Task: estimate the G₀W₀@HSE06 result for orthorhombic PdSe2 (Pbca) (start: HSE06, carriers: electrons).
Answer: electron mass by G0W0, in the lightest direction 0.31 mₑ, electron mass by G0W0, in the heaviest direction 0.72 mₑ, assured density-of-states mass of the electrons by G0W0 1.02 mₑ, complexity factor of the electrons by G0W0 4 and assured complexity factor of the electrons by G0W0 4

Q: What does r2SCAN+U give for Ba2V(BO3)2 (C2/m) (at T = 300 K)?
A: The lattice thermal conductivity is 3.0 W/(m K), the isotopically pure lattice thermal conductivity is 3.0 W/(m K), the lattice thermal conductivity in 100 nm grains is 2.4 W/(m K), the lattice thermal diffusivity is 1.3 mm²/s, the isochoric heat capacity is 2.26 MJ/(m³ K) and the heat capacity weighted anharmonic linewidth percent of frequency is 2.7.